| Compound | Method | Result |
|---|---|---|
| P63/mmc Hf(0001) on I4/mmm In(101) | r2SCAN+rVV10 | work of interfacial separation 2.72 J/m^2; d_min (film–substrate) 3.08 Å; contact potential 0.658 eV |
| GaInO₃ II | LDA | enthalpy of formation -2.04 eV per atom |